Within vdW-DF-cx, Fe4O5 (Cmcm) is found to have a unit cell volume (Z = 4) of 343.8 Å³ and a volume per atom of 9.550 Å³.
Within HSE06, SnZrHfC (P$\bar{6}$m2, no. 187) is found to have a cell volume of 140.7 Å³ and a number of atoms in the cell of 8.
Within PBE, Zr$_5$Si$_3$ (I4/mcm, no. 140) is found to have a volume of the unit cell (Z = 4) of 613.1 Å³.
Within vdW-DF2, NiO (nickel(II) oxide) (P4/nmm, no. 129) is found to have a unit cell volume (4 atoms) of 47.89 Å³ and a volume per atom of 11.97 Å³.
BaTaSe3 (P63/mmc) was studied in r2SCAN, where its volume of the unit cell (10 atoms) equals 266.7 Å³ and its volume per atom equals 26.67 Å³.
SrBi2ScO6 (R3) was studied in r2SCAN, where its cell volume (hexagonal axes) equals 454.5 Å³ and its number of formula units Z equals 3.
Within r2SCAN+rVV10, Mg2Fe2Se5 (C2) is found to have a cell volume (36 atoms) of 869.0 Å³ and a volume per atom of 24.14 Å³.
Within PBE, C15 V$_2$Ta (Fd$\bar{3}$m, no. 227) is found to have a cell volume of 362.6 Å³ and a number of atoms in the cell of 24.
Within r2SCAN+rVV10, GaSc$_4$N$_5$ (I4/m, no. 87) is found to have a conventional cell volume of 219.4 Å³ and a number of formula units Z of 2.
Within PBEsol, LaNbO4 (I41/a) is found to have a unit cell volume of 332.2 Å³ and a number of formula units Z of 4.
Within r2SCAN, AlMg$_2$AgS$_4$ (I$\bar{4}$2m, no. 121) is found to have a conventional cell volume (16 atoms) of 350.2 Å³.
Sn$_5$GaCr$_6$Zr (P$\bar{6}$m2, no. 187) was studied in PBE, where its cell volume V (Z = 1) equals 217.2 Å³.
Within HSE06, CdAu2Al (P4/mmm) is found to have a unit cell volume (Z = 1) of 70.00 Å³ and a volume per atom of 17.50 Å³.
Within r2SCAN, Ca$_{16}$Sr$_7$Ba$_6$ (Fm$\bar{3}$m, no. 225) is found to have a cell volume of 6273 Å³, a number of formula units Z of 4 and a volume per atom of 54.08 Å³.
Within r2SCAN+D3(BJ), C$_{14}$H$_4$Cl$_6$N$_4$ (P$\bar{1}$, no. 2) is found to have a volume of the unit cell (Z = 1) of 381.8 Å³.
Within r2SCAN, ZrTiGe (R3m) is found to have a conventional cell volume (hexagonal axes, 9 atoms) of 182.4 Å³.
Within mBEEF, AlIn$_4$P$_4$Sb (R3m, no. 160) (remark: doubtful: the cell isn't fully relaxed) is found to have a unit cell volume (hexagonal axes) of 788.4 Å³ and a number of formula units Z of 3.
Within PBEsol, VMn (Pm$\bar{3}$m, no. 221) is found to have a volume of the conventional unit cell (2 atoms) of 22.85 Å³.
Within PW91, hcp rhodium metal is found to have a cell volume V (2 atoms) of 28.38 Å³ and a volume per atom of 14.19 Å³.
VAgCs$_2$S$_4$ (Fddd, no. 70) was studied in r2SCAN, where its unit cell volume equals 2025 Å³, its number of formula units Z equals 8 and its volume per atom equals 31.65 Å³.
Within r2SCAN, NiLa$_2$ (Cmcm, no. 63) is found to have a cell volume of 338.3 Å³, a number of atoms in the cell of 12 and a volume per atom of 28.19 Å³.
Within PBEsol, ordered Mg$_{0.8}$Zn$_{0.2}$Se (R3m, no. 160) is found to have a conventional cell volume (hexagonal axes, 30 atoms) of 761.0 Å³.
double perovskite NbLuBa$_2$O$_6$ was studied in PET-OMat-S (machine-learned potential), where its unit cell volume (40 atoms) equals 605.2 Å³.
ordered SnS$_{1.5}$Te$_{0.5}$ (P3m1, no. 156) was studied in rVV10, where its unit cell volume (6 atoms) equals 156.0 Å³.